{"formula": "La2PtAl", "sg": "R3m", "xc": "r2SCAN+rVV10", "volume of the unit cell (hexagonal axes) [Å³]": 294.5, "number of atoms in the cell": 12, "volume per atom [Å³]": 24.54}
{"formula": "Y6Cu11O24", "sg": "P-1", "xc": "r2SCAN+U", "unit cell volume [Å³]": 454.3, "number of formula units Z": 1}